Calculated properties

- LuVNO (space group P4/mmm): TASK net magnetic moment 0.00 μB/formula unit
- rock-salt SnTe (space group Fm-3m): HSEsol net magnetic moment 0.00 μB/formula unit
- Zn2InPN4 (space group Pc): DFT-HSE06 net magnetic moment 0.00 μB/formula unit
- TiCu3 (space group Pm-3m): PBEsol+SOC net magnetic moment 0.96 μB/formula unit
- Ta4W6Al5 (space group Cmmm): DFT-PBE net magnetic moment 0.00 μB/formula unit
- MnFeO2 (space group P-3m1): r2SCAN+U+rVV10 net magnetic moment 0.00 μB/formula unit
- BiMo2O7 (space group P21/m): r2SCAN+U+rVV10 (remark: the magnetic order is undecided) net magnetic moment 0.41 μB/formula unit
- RhSeF (space group C2/m): r2SCAN+rVV10 net magnetic moment 0.00 μB/formula unit
- Ba2LaTaO6 (space group C2/m): DFT-HSE06 net magnetic moment 0.00 μB/formula unit
- Ti3GeC2 (space group P6_3/mmc): DFT-PBE net magnetic moment 0.00 μB/formula unit
- CuFe2F8 (space group C2/m): r2SCAN+U net magnetic moment 0.00 μB/formula unit
- C10H12CuN4O6S2 (space group P-1): r2SCAN+rVV10 net magnetic moment 1.00 μB/formula unit
- Cu3Al (space group I4/mmm): DFT-r2SCAN net magnetic moment 0.00 μB/formula unit
- LiY2RuO6 (space group P2_1/c): DFT-HSE06 (remark: not the ground state) net magnetic moment 3.0 μB/formula unit
- CsBaGaTe3 (space group Cmcm): r2SCAN+rVV10 net magnetic moment 0.00 μB/formula unit
- CsNaS3 (space group Cmc2_1): DFT-HSE06 net magnetic moment 0.00 μB/formula unit
- Sc6RhTe2 (space group P-62m): DFT-r2SCAN net magnetic moment 0.98 μB/formula unit
- Mn3PtAs (space group P-4m2): r2SCAN+SOC net magnetic moment 0.00 μB/formula unit
- Ni2Cu3Bi3 (space group P4/mmm): r2SCAN+rVV10 net magnetic moment 0.00 μB/formula unit
- AgC2N3 (space group P3121): r2SCAN+rVV10 net magnetic moment 0.00 μB/formula unit
- LaFeIrO6 (space group P312): r2SCAN+U net magnetic moment 0.00 μB/formula unit
- Nb6Co7 μ phase: DFT (LDA) net magnetic moment 0.00 μB/formula unit
- V5ReFe4 (space group P4/mmm): DFT-r2SCAN (remark: doubtful; another spin order may be lower) net magnetic moment 3.40 μB/formula unit
- K3Pd2F12 (space group P-4m2): DFT-r2SCAN net magnetic moment 1.00 μB/formula unit